Within r²SCAN, WCo3N5 (space group P-1, triclinic) (remark: the magnetic order is undecided) is found to have a total spin moment per formula unit of 0.00 μB. Within r²SCAN+rVV10, C40 NbSi2 is found to have a total spin moment per formula unit of 0.00 μB.